formula	space group	method	result
orthorhombic O$_3$PrSc	-	vdW-DF-cx	volume of the conventional unit cell 259.6 Å³; number of formula units Z 4
AgNaS$_4$SnZn	I$\bar{4}$	DFT (PBEsol)	volume of the conventional unit cell 371.3 Å³; number of atoms in the cell 16
F$_6$K$_2$MgZn	Fm$\bar{3}$m	r2SCAN meta-GGA	volume of the conventional unit cell 517.2 Å³; number of atoms in the cell 40; volume per atom 12.93 Å³
HgMgSeTe	R3m	DFT-LDA	volume of the conventional unit cell (hexagonal axes) 357.2 Å³; number of atoms in the cell 12
Co$_2$Ge$_2$Sr	I4/mmm	r2SCAN meta-GGA	volume of the conventional unit cell 179.2 Å³; number of atoms in the cell 10
BiInSn	P3m1	mBEEF	volume of the conventional unit cell (Z = 1) 84.02 Å³
Br$_6$CeCsIn$_2$	R3	r2SCAN+U	volume of the conventional unit cell (hexagonal axes) 1280 Å³; number of formula units Z 3
CoFe$_2$Ni$_3$Pt$_6$	C2/m	r2SCAN meta-GGA	volume of the conventional unit cell (24 atoms) 322.9 Å³; volume per atom 13.45 Å³